Simulation summary

[r2SCAN] GaAlF4 (Cmcm): net moment = 0.00 μB/formula unit
[PBEsol+SOC] Al1 Co3 Ni2 (P3m1) (remark: another spin order may be lower): net moment = 5.08 μB/formula unit
[PBEsol] Ag9 Sr1 Zn2 (I4_1/amd): net moment = 0.00 μB/formula unit
[PBEsol] Al3 C4 Fe1 La4 N4 (I-42m) (remark: another spin order may be lower): net moment = 1.51 μB/formula unit
[r2SCAN] Al3 Si1 Ti4 (Pmma): net moment = 0.00 μB/formula unit
[r2SCAN+rVV10] iron telluride (FeTe) (I-4m2): net moment = 0.00 μB/formula unit
[HSE06] Ge2 O32 Rh1 Sb1 Sn12 (Fmmm): net moment = 0.00 μB/formula unit
[r2SCAN] N10 Sc5 Zr4 (C2/m): net moment = 0.00 μB/formula unit
[r2SCAN] Cr4 Ge1 Se8 (F-43m): net moment = 0.00 μB/formula unit
[r2SCAN+rVV10] TeO3 (Pnnm): net moment = 0.00 μB/formula unit
[r2SCAN] Ir1 La1 S3 (Cmcm): net moment = 0.00 μB/formula unit
[r2SCAN] Ge1 Li2 Zn1 (F-43m): net moment = 0.00 μB/formula unit
[r2SCAN] Ga3 Ir2 Ti3 (P-62m): net moment = 0.00 μB/formula unit
[r2SCAN+U] Cu1 Mg1 O7 P2 (C2): net moment = 0.00 μB/formula unit
[r2SCAN+rVV10] Ag1 Au3 K3 (Cmcm): net moment = 0.00 μB/formula unit
[r2SCAN] CsRbReO4 (I-4) (remark: other calculations of this phase find no net moment): net moment = 1.00 μB/formula unit